{"compound": "Ca2(CN2)F2", "space_group": "P-1", "method": "HSE06", "volume [Å³ per atom]": 13.6}
{"compound": "chalcopyrite GaCuTe₂", "method": "PET-OMAD-S (machine-learned potential)", "volume [Å³ per atom]": 26.9}
{"compound": "SnTiFe2H2", "space_group": "Amm2", "method": "MACE-MPA-0 (machine-learned potential)", "volume [Å³ per atom]": 10.5}
{"compound": "NiAs-type ScTe", "space_group": "P6₃/mmc, hexagonal", "system": "ε_[0001] = -2.4%, uniaxial", "method": "MACE-MPA-0 (machine-learned potential)", "volume [Å³ per atom]": 25.6}